Computed values

crystal  symmetry  system  theory  remark  result  experiment
InGa3P3As  No. 160  -  PET-OMAD-S (machine-learned potential)  -  lowest optical phonon at the zone centre (negative if imaginary) 45.17 cm⁻¹  -
rock-salt SnTe  -  -  HSE12  -  calculated smallest direct gap 0.306 eV  band gap 0.3 eV (0 K)
FeIn2SnO6  No. 1  -  r²SCAN+U  -  largest spin moment within a sphere 3.42 μB  -
(101) ZrPd2Pt5 surface  No. 139  outermost layer a half layer of Pt, subsurface Pt and Pd  DFT-r2SCAN  -  outer atoms move out from slab middle (Pt) -0.18 Å  -
CaYGa3O7  No. 35  -  DFT-r2SCAN  -  field gradient Vzz (Ca) -4.16 ×10²¹ V/m²; field gradient's asymmetry (Ca) 0.53; quadrupole coupling size (Ca) 4.10 MHz; highest NQR line (Ca) 0.853 MHz; field gradient Vzz (Y) -12.1 ×10²¹ V/m²; field gradient's asymmetry (Y) 0.08  -
Pb2VO2F5  No. 2  free carriers (electrons)  r²SCAN with spin–orbit coupling  The electrons are so heavy that they may hop rather than move in bands, which the calculation assumes  Seebeck coefficient at 300 K (doping 1e+18 per cm³) -704 μV/K; Seebeck coefficient at 300 K (doping 1e+19 per cm³) -506 μV/K; Seebeck coefficient at 300 K (doping 1e+20 per cm³) -308 μV/K; Seebeck coefficient at 300 K (doping 1e+21 per cm³) -116 μV/K  -
Ag9Ge2O8(NO3)  No. 1  -  DFT-r2SCAN  -  nearest neighbours (N–O) 1.25 Å; nearest neighbours (Ge–O) 1.76 Å; nearest neighbours (Ag–O) 2.12 Å  -
LaAtBr2  No. 11  -  r²SCAN+rVV10 shifted to the HSE06 gap  -  refractive index at long wavelengths 2.20; electronic permittivity 4.85; refractive index at 589 nm 2.30; birefringence at long wavelengths 0.086; birefringence at 589 nm 0.109; Abbe number 17  -
PdSBr2  No. 2  -  r²SCAN+rVV10  -  formation energy -0.30 eV per atom  -
AgInGeSe4  I-4  (100) surface  r²SCAN+rVV10  -  surface energy 0.71 J/m²  -
YScS3  No. 62  -  DFT-r2SCAN  -  bulk modulus 81 GPa  -
MgPbF6  No. 148  -  QSGW  -  calculated smallest direct gap 6.883 eV  -
interface of In0.75Al0.25As with In0.25Al0.75As0.875P0.125, pseudomorphic on InP(001)  -  -  HSE06 with spin–orbit coupling  -  electron barrier from the first layer into the second 0.561 eV; hole barrier from the first layer into the second 0.267 eV; calculated first layer's gap 0.878 eV; calculated second layer's gap 1.707 eV  -
CaBi2F8  No. 139  -  DFT-r2SCAN  -  formation energy -2.99 eV per atom  -
PdH/3C-SiC(100) contact  -  -  DFT-r2SCAN  -  interface energy 0.38 J/m²  -
Pb4SSe2Te  No. 121  -  DFT-PBEsol  -  electron effective mass 0.49 electron masses  -
Sc2TiAgN  No. 123  -  DFT-r2SCAN  metallic, and in good metals electrons carry most of the heat  bulk over shear modulus 1.50; longitudinal sound speed 6.69 km/s; transverse sound speed 3.97 km/s; mean sound speed 4.40 km/s; Debye temperature 518 K; minimum lattice thermal conductivity 1.3 W/(m K)  -
EuRh2As2  No. 139  -  DFT-r2SCAN  -  shear modulus 29.6 GPa; Young's modulus 79.5 GPa; Poisson ratio 0.34; density 8.82 g/cm³; hydrostatic bulk modulus 78.7 GPa; universal anisotropy index 3.5  -
KBiSe2  R-3m  -  r²SCAN+rVV10  -  isochoric specific heat at 298 K 0.240 J/(g K)  -
Zr3FeC  Cmcm  -  DFT-r2SCAN  -  calculated band gap 0.00 eV  -
TaHf7N4  No. 156  cell parameters taken from TaNb7N4  DFT-PBEsol  -  density of states within about 0.4 eV of the Fermi level 0.589 states/eV per atom  -
Sr2Zr7O16  No. 148  -  DFT-r2SCAN  -  hole Frohlich coupling 4.68; hole polaron binding 400 meV; mean longitudinal polar phonon 80 meV  -
LaSc3O6  No. 146  -  DFT-PBEsol  without LO-TO splitting  highest zone-center phonon 657 cm⁻¹  -
(100) NaSn2O3(OH)3 surface  No. 8  -  r²SCAN+rVV10  -  surface energy 1.01 J/m²  -
Ni4Pt7  P-1  -  DFT-r2SCAN  -  states at the Fermi level 0.83 per eV per atom  -
Lu4Te3SeS3  No. 5  -  AK13  -  hole mass (harmonic mean over directions) 0.754 m_e  -
cubic Mn3B7O13Cl boracite  -  -  DFT-HSE06  -  calculated band gap 5.37 eV  -
W2RuIr5  No. 38  -  DFT-r2SCAN  -  states at Fermi level with spin-orbit coupling 0.44 per eV per atom; cohesive energy with spin-orbit coupling 7.02 eV/atom  -
Ca2Ni3CuGe4  P-4m2  -  DFT-r2SCAN  -  reflectance (450 nm) 41 %; reflectance (550 nm) 54 %; reflectance (633 nm) 62 %; reflectance (650 nm) 63 %  -
CePtSi  No. 109  at 1.5 gigapascals  rVV10+SOC  -  density of states within about 0.2 eV of the Fermi level 2.141 states/eV per atom  -
CsTlBa2Br6  No. 146  -  WC  -  electron effective mass 1.12 electron masses  -
Ca3Mg7Pt4  No. 12  -  DFT-r2SCAN  -  states at the Fermi level per eV per atom of its element (Ca 3d) 0.35; states at the Fermi level per eV per atom of its element (Pt 5d) 0.12  -